sodium gadolinium copper fluoride (NaGdCu2F8) in I422 | r2SCAN+U | mass per unit volume 5.08 g cm⁻³ | decomposition energy (negative if stable) -4 meV per atom
BiTeS in C2/m, +1.2% strain applied along the [010] axis | DFT (LDA) | strain-induced change in total energy 0.576 meV per atom | applied uniaxial stress (σ > 0 for tension) 0.536 GPa